* MgSiO3 (Ibam): MACE-MPA-0 (machine-learned potential) bulk modulus 124 GPa; vs measured: MgSiO3 (bridgmanite, Pnma): bulk modulus = 246.4 GPa (adiabatic)
* La<sub>2</sub>GeI<sub>2</sub> (R-3m), vanadium atom occupying a La lattice site: HSE ε(+/0) − E<sub>v</sub> 0.21 eV, E<sub>c</sub> − ε(+/0) 0.49 eV, ε(0/-) − E<sub>v</sub> 0.30 eV, E<sub>c</sub> − ε(0/-) 0.40 eV
* Ga<sub>2</sub>Ru (Fddd), H interstitial defect: r²SCAN with HSE06 band edges ε(+/0) − E<sub>v</sub> 0.58 eV, E<sub>c</sub> − ε(+/0) 0.01 eV
* HfW2S8 (P-3m1): r²SCAN+D3(BJ) computed band gap 1.05 eV
* VNb<sub>4</sub>Li<sub>3</sub>O<sub>12</sub> (P1): r²SCAN+U magnetisation μ<sub>0M</sub> 0.11 T, spin polarisation at the Fermi level -85 %
* AuNpO<sub>8</sub>Te<sub>2</sub> (C2/m): r²SCAN shifted to the HSE06 gap + spin-orbit coupling computed offset of the absorption onset above the band gap 0.00 eV, photon energy hν at the 10 per micron onset of direct absorption 1.39 eV, 589 nm absorption coefficient due to k-conserving transitions 5.8 per μm, theoretical maximum power conversion efficiency of a 0.5 μm thick solar cell from direct absorption 33.0 %
* Te<sub>0.52</sub>S<sub>0.43</sub>Ge<sub>0.05</sub> glass: r²SCAN+rVV10 (remark: a learned potential made the glass) harmonic specific heat at 100 K 0.206 J/(g K), harmonic specific heat at 150 K 0.242 J/(g K), harmonic specific heat at 200 K 0.261 J/(g K), harmonic specific heat at 250 K 0.272 J/(g K), harmonic specific heat at 300 K 0.279 J/(g K), harmonic specific heat at 400 K 0.287 J/(g K)
* CdSnS<sub>2</sub> (P4/mmm): mBEEF (remark: doubtful: it includes the strain energy of another functional's geometry) E<sub>form</sub> -0.42 eV per atom
* Mo<sub>2</sub>Sb<sub>2</sub>O<sub>11</sub> (R-3m): r²SCAN+rVV10 bulk modulus 55 GPa
* Fe<sub>4</sub>NaP<sub>12</sub> (Im-3): r²SCAN bulk modulus 144 GPa
* SrPtSiGe2 (Fmm2): HSE volume per atom 19.7 Å³/atom
* Mg2Zn (Pnma): r²SCAN E<sub>form</sub> -0.06 eV per atom
* Sc6CuSe2 (P-62m): r²SCAN real relative permittivity (n² − k²) at 633 nm -0.74, imaginary part of the dielectric function at 633 nm 16
* Sn<sub>4</sub>RhCo (C2/c): r²SCAN magnetic moment per atom 0.00 Bohr magnetons per atom
* Mo<sub>2</sub>InBi<sub>3</sub>O<sub>12</sub> (C2/c), vacant Bi site, 4e site at (0, 0.16, 0.25), most favorable growth conditions for the defect: r²SCAN with HSE06 band edges formation energy (E<sub>F</sub> = E<sub>g</sub>/2) 2.70 eV
* SrCa3La2Sb2O12 (P1): r²SCAN shifted to the HSE06 gap n(589 nm) at 8° from c 1.91, index of refraction at 24° to the b-axis for a wavelength of 589 nm 1.93, refractive index at 589 nm for light polarized at 25° to a 1.93
* H interstitial at the TiN/Si interface with TiN(001) ∥ Si(001), impurity sheet density 1.35×10¹⁴ cm⁻²: HSE (remark: the contact is strongly strained; an idealized interface; the same calculation in r2SCAN failed its lab check) segregation energy relative to bulk silicon -1.99 eV, impurity segregation energy (interface minus bulk TiN) -2.32 eV, partitioning energy (bulk TiN minus bulk Si) 0.33 eV
* Ta3CSb (Cmcm): r²SCAN ρλ product along the least favorable axis 25.0 ×10⁻¹⁶ Ω m²
* L12 AlCu<sub>3</sub>: r²SCAN volume per atom 12.1 Å³/atom
* Cr<sub>3</sub>Al<sub>2</sub>CuSe<sub>8</sub> (R3m): r²SCAN and PBEsol+U piezoelectric stress coefficient e<sub>33</sub> maximized over crystal orientation 0.10 C/m², largest longitudinal piezoelectric charge coefficient 1.2 pC/N, maximum shear piezoelectric coefficient d 2.1 pC/N, absolute value of the hydrostatic piezoelectric modulus d<sub>h</sub> 0.2 pC/N, longitudinal piezoelectric g constant maximised over direction 9.0 mV m/N, maximum piezoelectric coupling k² for the thickness mode 0.0 %
* Al<sub>3</sub>BC (P6<sub>3</sub>/mmc), p-type transport: r²SCAN + spin-orbit coupling (remark: The undoped crystal's own electrons and holes change the coefficient by 10 μV/K or more up to 10¹⁸ per cm³ at 600 K and up to 10¹⁹ at 900 K, and the second set's often at heavier doping and lower temperature too. Those values hang on the gap, and on giving electrons and holes the same relaxation time. r2SCAN usually makes a gap too narrow. HSE06 gives these bands a gap of 0.99 eV) S (900 K, doping 1e+18 cm⁻³) 18 μV K⁻¹, S (900 K, doping 1e+19 cm⁻³) 432 μV K⁻¹, S (900 K, doping 1e+20 cm⁻³) 281 μV K⁻¹, S (900 K, doping 1e+21 cm⁻³) 102 μV K⁻¹
* Sb<sub>3</sub>Te<sub>2</sub> (R-3m), (01-12) surface: r²SCAN work function Φ 4.27 eV
* AuLa<sub>2</sub>Sb (Cmcm): r²SCAN+rVV10 unscreened free-electron (Drude) plasma energy 2.68 eV, minimum unscreened plasma energy over polarizations 1.22 eV, first (lowest) plasmon energy 11.29 eV, fraction of incident sunlight absorbed by an opaque specimen 55 %, luminous transmittance of a 10 nm thick film 37 %, spectral width of the indefinite-permittivity range 0.00 eV
* Co<sub>2</sub>SrAs<sub>2</sub> (I4/mmm): r²SCAN, for the best-conducting or the mean polarisation (remark: above a zero of ε1 at 0.91 eV that is too damped to count) E<sub>pl</sub> of the lowest plasmon mode (best-conducting or average polarization) 15.54 eV